crystal, space group, case, method, work function [eV]
hexagonal UNiGa (0001) surface, "P-62m, #189", "outermost layer U3Ni, subsurface Ni2Ga3", DFT-r2SCAN, 3.17
monoclinic Cu2ZnGeTe3S (001) surface, "Cm, #8", "outermost layer a half layer of Cu, subsurface 2 Te", r2SCAN+rVV10, 4.41
tetragonal Ba3LaIn4 (104) surface, "P4/mmm, #123", -, DFT-PBEsol, 2.98
monoclinic CrV2S4 (100) surface, "C2/m, #12", "outermost layer S, subsurface V", DFT-r2SCAN, 5.06
tetragonal SmTc2Ge2 (001) surface, "I4/mmm, #139", -, DFT-r2SCAN, 2.58
PdAu6, R-3m, (21-37) surface, DFT-PBEsol, 5.23
rhombohedral LuScO2 (01-12) surface, "R-3m, #166", -, DFT-r2SCAN, 2.48
tetragonal UCu4Al8 (101) surface, "I4/mmm, #139", "outermost layer Al, subsurface UCu2Al2", DFT-r2SCAN, 4.03
Sc3AgN, I4/mcm, "(110) surface, ending in Sc2Ag2 over Sc", DFT-r2SCAN, 3.14
Mo3CrC4, Imm2, "(100) surface, 5.7 Å film", DFT-PBEsol, 4.32
trigonal NiCuSb2 (10-11) surface, "P-3m1, #164", "outermost layer Sb, subsurface Cu", DFT-r2SCAN, 4.63
orthorhombic Hf2CuSi4 (111) surface, "Cmcm, #63", -, DFT-r2SCAN, 4.27
cubic HfIrCuAl (110) surface, "F-43m, #216", 4.4 Å thick film, r2SCAN-L, 3.97
monoclinic Ni3PtSi4 (001) surface, "P21/m, #11", "outermost layer Si, subsurface Ni", DFT-r2SCAN, 4.72
monoclinic CaLuTaN3 (131) surface, "C2/m, #12", -, DFT-r2SCAN, 1.78
tetragonal La5In3 (101) surface, "I4/mcm, #140", 5.5 Å thick film, HISS, 2.93
tetragonal Hf4ZrN5 (310) surface, "I4/m, #87", "outermost layer Hf4ZrN5, subsurface Hf4ZrN5", DFT-r2SCAN, 2.15
trigonal Pd3AgCu2 (10-10) surface, "P-3m1, #164", 9.4 Å thick film, DFT (LDA), 5.07
Fe6AlGe, P4/mmm, (111) surface, DFT-r2SCAN, 4.31
orthorhombic Fe2AlB2 (111) surface, "Cmmm, #65", -, DFT-PBEsol, 5.02
Ca3PtN, Pnma, (100) surface, DFT-r2SCAN, 2.65
HoRuB2, Pnma, (112) surface, DFT-r2SCAN, 3.75
monoclinic Ca2Pd2In (110) surface, "C2/c, #15", "outermost layer Pd, subsurface Ca", DFT-r2SCAN, 3.41
Ni3InSnSe2, R-3m, "(0001) surface, no spin", DFT-PBEsol, 4.65
monoclinic HoRuSi2 (111) surface, "P21/m, #11", -, DFT-r2SCAN, 4.29
Ba3O2Cl, P-3m1, (01-12) surface, DFT-r2SCAN, 2.48
cubic DyPdCu4 (110) surface, "F-43m, #216", -, DFT-r2SCAN, 3.95
ScTi2N2, C2/m, (11-2) surface, DFT-r2SCAN, 3.12
rhombohedral Ti3Ni4Zn (01-12) surface, "R-3m, #166", "outermost layer a half layer of Ni, subsurface Ni and 2 Ti", DFT-r2SCAN, 4.03
hexagonal BaZnGa (0001) surface, "P-6m2, #187", -, DFT-r2SCAN, 1.57
B2 VRu, Pm-3m, (211) surface, DFT-r2SCAN, 4.14
tetragonal NaFeP (101) surface, "P4/nmm, #129", 9.8 Å thick film, DFT-PBEsol, 4.08